Computed values

orthorhombic K<sub>3</sub>Au<sub>2</sub> intermetallic [Immm] was studied in DFT-r2SCAN, where its resistivity × MFP, worst axis equals 51.2 ×10⁻¹⁶ Ω m².
monoclinic FeNiPt intermetallic [C2] was studied in DFT-r2SCAN, where its resistivity × MFP, worst axis equals 11.7 ×10⁻¹⁶ Ω m² and its spin polarization of the current equals 62 %.
Within DFT-r2SCAN, tetragonal Sc<sub>4</sub>TcTl<sub>3</sub> intermetallic [P4/mmm] is found to have a resistivity × MFP, worst axis of 23.6 ×10⁻¹⁶ Ω m².
Y6Sn2AsTe3 [C2/m] was studied in r2SCAN+rVV10, where its resistivity × MFP, worst axis equals 47.1 ×10⁻¹⁶ Ω m².
Within r2SCAN+rVV10, tetragonal barium platinum gold nitride Ba<sub>2</sub>PtAuN [P4/mmm] is found to have a resistivity × MFP, worst axis of 25.9 ×10⁻¹⁶ Ω m².
tetragonal Ba<sub>2</sub>PdZn<sub>7</sub> intermetallic [P-4m2] was studied in DFT-r2SCAN, where its resistivity × MFP, worst axis equals 23.3 ×10⁻¹⁶ Ω m².
tetragonal gadolinium tetraboride (GdB<sub>4</sub>) [P4/mbm] was studied in DFT-r2SCAN, where its resistivity × MFP, worst axis equals 55.8 ×10⁻¹⁶ Ω m².
Within DFT-r2SCAN, tetragonal Y<sub>2</sub>PdZn<sub>3</sub>Ga<sub>4</sub> intermetallic [P-4m2] is found to have a resistivity × MFP, worst axis of 15.4 ×10⁻¹⁶ Ω m².
trigonal ordered Ta<sub>0.75</sub>Nb<sub>0.25</sub>V<sub>2</sub> [P3m1] was studied in DFT-r2SCAN, where its resistivity × MFP, worst axis equals 23.2 ×10⁻¹⁶ Ω m².
tetragonal WNi<sub>2</sub>Ru intermetallic [P4/mmm] was studied in DFT-r2SCAN, where its resistivity × MFP, worst axis equals 12.6 ×10⁻¹⁶ Ω m².
Within DFT-r2SCAN, orthorhombic Ba<sub>3</sub>Ag<sub>4</sub>Zn<sub>4</sub> intermetallic [Immm] is found to have a resistivity × MFP, worst axis of 21.4 ×10⁻¹⁶ Ω m².
ZrNiBN [P4/nmm] was studied in DFT-r2SCAN, where its resistivity × MFP, worst axis equals 15.8 ×10⁻¹⁶ Ω m².
orthorhombic CaLa<sub>2</sub>Co<sub>2</sub> intermetallic [Cmmm] was studied in DFT-r2SCAN, where its resistivity × MFP, worst axis equals 70.7 ×10⁻¹⁶ Ω m².
Pt6AlGe [I-42m] was studied in DFT-r2SCAN, where its resistivity × MFP, worst axis equals 20.4 ×10⁻¹⁶ Ω m².
Within DFT-r2SCAN, tetragonal SrRuZn<sub>2</sub>Ga intermetallic [P4/mmm] is found to have a resistivity × MFP, worst axis of 25.6 ×10⁻¹⁶ Ω m².
Within DFT-r2SCAN, tetragonal lanthanum rhodium germanide LaRh<sub>2</sub>Ge<sub>2</sub> [P4/nmm] is found to have a resistivity × MFP, worst axis of 44.6 ×10⁻¹⁶ Ω m².
CaIr2ZnSi [P4/nmm] was studied in DFT-r2SCAN, where its resistivity × MFP, worst axis equals 27.2 ×10⁻¹⁶ Ω m².
tetragonal MnPd<sub>2</sub>Au<sub>9</sub> intermetallic [P4/mmm] was studied in DFT-r2SCAN, where its resistivity × MFP, worst axis equals 14.7 ×10⁻¹⁶ Ω m² and its spin polarization of the current equals 20 %.
orthorhombic Sr<sub>3</sub>Mg<sub>4</sub>Pd<sub>4</sub> intermetallic [Immm] was studied in DFT-r2SCAN, where its resistivity × MFP, worst axis equals 31.9 ×10⁻¹⁶ Ω m².
Within DFT-r2SCAN, CoUSe3 [Pnma] is found to have a resistivity × MFP, worst axis of 141 ×10⁻¹⁶ Ω m² and a spin polarization of the current of 100 %.
tetragonal Sc<sub>5</sub>Ru<sub>4</sub>Ir intermetallic [P4/mmm] was studied in DFT-r2SCAN, where its resistivity × MFP, worst axis equals 10.0 ×10⁻¹⁶ Ω m².
orthorhombic ScZr<sub>2</sub>Ru intermetallic [Imm2] was studied in DFT-r2SCAN, where its resistivity × MFP, worst axis equals 19.1 ×10⁻¹⁶ Ω m².
rhombohedral BaPdPtAl intermetallic [R3m] was studied in DFT-r2SCAN, where its resistivity × MFP, worst axis equals 34.6 ×10⁻¹⁶ Ω m².
tetragonal Y<sub>2</sub>RuSn intermetallic [P4/mmm] was studied in DFT-r2SCAN, where its resistivity × MFP, worst axis equals 21.4 ×10⁻¹⁶ Ω m².
Within r2SCAN+U, triclinic Mn<sub>12</sub>O<sub>7</sub>F<sub>17</sub> [P1] is found to have a resistivity × MFP, worst axis of 538 ×10⁻¹⁶ Ω m² and a spin polarization of the current of 100 %.
Within DFT-r2SCAN, tetragonal CrPd<sub>14</sub>In intermetallic [P4/mmm] is found to have a resistivity × MFP, worst axis of 10.6 ×10⁻¹⁶ Ω m² and a spin polarization of the current of 5 %.
hexagonal Mg<sub>2</sub>PtGa intermetallic [P6<sub>3</sub>/mmc] was studied in DFT-r2SCAN, where its resistivity × MFP, worst axis equals 35.2 ×10⁻¹⁶ Ω m².
Within DFT-r2SCAN, BaAu11Si [C2/m] is found to have a resistivity × MFP, worst axis of 24.3 ×10⁻¹⁶ Ω m².
Within DFT-r2SCAN, tetragonal CaLaRh<sub>2</sub> intermetallic [P4/mmm] is found to have a resistivity × MFP, worst axis of 25.7 ×10⁻¹⁶ Ω m².
tetragonal magnesium gold germanide MgAu<sub>6</sub>Ge [I4/mmm] was studied in DFT-r2SCAN, where its resistivity × MFP, worst axis equals 13.9 ×10⁻¹⁶ Ω m².
hexagonal calcium gallium silicide CaGaSi [P6<sub>3</sub>/mmc] was studied in DFT-r2SCAN, where its resistivity × MFP, worst axis equals 46.7 ×10⁻¹⁶ Ω m².
Within DFT-r2SCAN, eta2-AlCu is found to have a resistivity × MFP, worst axis of 16.2 ×10⁻¹⁶ Ω m².